First-principles data

When V₃TeCl₇ [P3m1, trigonal] is calculated with HSE06, the computed smallest direct gap is 2.24 eV and the computed band gap with SOC is 2.14 eV.
We ran r2SCAN on PtNb₄Ta [P2₁/m, monoclinic] and found that its V/N is 17.4 Å³/atom.